First-principles data

We ran r2SCAN+rVV10 on a K$_{2}$MgH$_{4}$(001)/Ba$_{5}$Sb$_{4}$(100) junction and found that its ideal work of separation is 0.26 J/m2, its d$_{min}$ (film–substrate) is 3.26 Å and its interface dipole potential step ΔV is -1.65 eV. When MnPaP$_{2}$N$_{6}$ (C2/c) is calculated with r2SCAN, the valence-band separation E$_{v1}$ − E$_{v2}$ within the VBM spin channel is 1.26 eV. When As on Ga's site in amorphous InGaZnO4 (mean over sites) is calculated with HSE06 (remark: this method failed its lab check; a learned potential made the glass), the effective correlation energy U for charge state +1 is -1.42 eV. When ScZr2In (Cmcm) is calculated with r2SCAN, the ρλ figure of merit along the worst transport axis is 35.3 ×10⁻¹⁶ Ω m². We ran r2SCAN on Ba2Ti3Ru4O18 (P21/c) and found that its electron occupation of the 2p subshell per oxygen atom is 4.9 and its band center ε_2p − E$_{VBM}$ of occupied O states is -3.33 eV. We ran r2SCAN on the point defect B$_{\mathrm{i}}$ in glassy La$_{40}$O$_{60}$ (mean over sites, Fermi level at the valence band's top, against α-rhombohedral B) (remark: the same calculation in HSE06 failed its lab check; a learned potential made the glass) and found that its defect formation energy (q = +3) is -8.14 eV, its defect formation energy (q = +2) is -5.08 eV and its defect formation energy (q = +1) is -1.95 eV. We ran r2SCAN+U on GaZrMoO$_{6}$ (P4$_{2}$nm) and found that its mean Bader basin volume V$_{Bader}$ of Ga is 7.1 Å³, its mean Bader basin volume V$_{Bader}$ of Zr is 10.0 Å³, its mean Bader basin volume V$_{Bader}$ of Mo is 9.4 Å³ and its mean Bader basin volume V$_{Bader}$ of O is 12.6 Å³. When Tl4PbTe3 (I4/mcm) is calculated with r2SCAN+rVV10, corrected for spin-orbit coupling, the E$_{form}$ is -0.3 eV/atom. We ran r2SCAN+rVV10 with HSE06 band edges on BiOI on MoSeS (remark: this method failed a lab check: barrier for holes) and found that its valence band step from BiOI to MoSeS is 0.590 eV. When Ga$_{2}$IrO$_{5}$ (P2/m) is calculated with r2SCAN, the E$_{form}$ is -1.6 eV/atom. When the (10-10) surface of Hf2Co3Ge (P63/mmc) (12.9 Å film) is calculated with HSE06, the calculated bandgap is 0.0 eV. We ran r2SCAN on Li$_{4}$NpO$_{5}$ (I4/m) and found that its energy above the convex hull is 0.0 meV per atom, its cohesive energy is 5.11 eV/atom, its crystallographic density D$_{x}$ is 5.86 g/cc and its formation energy per atom including spin-orbit coupling is -2.654 eV/atom. We ran r2SCAN+U+rVV10 on a Cs$_{3}$CoCl$_{5}$(100) slab (I4/mcm) (outermost layer Cs, subsurface 2 Cl) and found that its on-site magnetic moment μ of the outermost Co atoms is 2.57 μB. When cubic CaSiO3 perovskite (Pm-3m) is calculated with rigid-ion Morse (force field), the lowest optical phonon frequency at Γ (imaginary shown as negative) is 240.8 cm-1. We ran r2SCAN+rVV10 with HSE06 band edges on the Bi$_{2}$Ti$_{4}$O$_{11}$(100)/SnSb$_{2}$Te$_{4}$(0001) heterojunction and found that its valence band step from SnSb$_{2}$Te$_{4}$ to Bi$_{2}$Ti$_{4}$O$_{11}$ is -2.18 eV and its conduction band step from SnSb$_{2}$Te$_{4}$ to Bi$_{2}$Ti$_{4}$O$_{11}$ is 1.16 eV. When LuMnC (P4$_{2}$/mmc) (double counting: fixed, bands: r2scan, kelvin: 600) is calculated with r2SCAN+DMFT at 600 K with a fixed double counting, paramagnetic, the DMFT gap in the paramagnetic phase is 0.0 eV, the max. long-lived local moment m$_{z}$ (DMFT, PM phase) is 1.46 μB and the largest DMFT instantaneous local moment m$_{inst}$ along the spin quantisation axis is 2.35 μB. When C$_{6}$H$_{3}$F$_{3}$ (C2/c) (at 1 GPa) is calculated with HSE06+D3 (remark: doubtful), the hole effective mass (harmonic mean over directions) is 3.932 m₀. We ran r2SCAN+rVV10 on Ag$_{2}$Cl$_{13}$ (P-1) and found that its energy above the convex hull is 61 meV per atom, its cohesive energy is 1.85 eV/atom and its crystallographic density D$_{x}$ is 2.85 g/cc. We ran r2SCAN on Cd2Si2AsP3 (C2) and found that its elastic shear modulus is 40.4 GPa, its Young's modulus of elasticity is 104 GPa, its Poisson's coefficient ν is 0.28, its crystallographic density D$_{x}$ is 4.26 g/cc, its bulk modulus of elasticity is 79.0 GPa and its elastic anisotropy (universal index) is 0.73. When zirconium(IV) oxide (Pnma) is calculated with r2SCAN, the per-axis rms displacement of Zr atoms from equilibrium at 0 K is 0.032 Å and the per-axis rms displacement of O atoms from equilibrium at 0 K is 0.053 Å. We ran r2SCAN+rVV10 on CsTiCl5 (Imm2) and found that its electron effective mass along the a axis is 5.4 m₀ and its conduction-band effective mass along c is 33 m₀. When W6Mo3Cr3C7N5 (P1) is calculated with SOGGA, the D(E) averaged from about 0.4 eV below to about 0.4 eV above E$_{F}$ is 0.334 states/eV per atom. We ran r2SCAN on LaRu$_{2}$Sb$_{2}$ (Fmmm) and found that its D(E) averaged from about 0.4 eV below to about 0.4 eV above E$_{F}$ is 0.479 states/eV per atom. We ran mBEEF on pyrite-type plumbic oxide (+0.5% biaxial strain in the (001) plane) and found that its total energy per atom referenced to zero strain is 0.276 meV per atom and its average in-plane stress (σ$_{xx}$ + σ$_{yy}$)/2 (tensile > 0) is 0.905 GPa.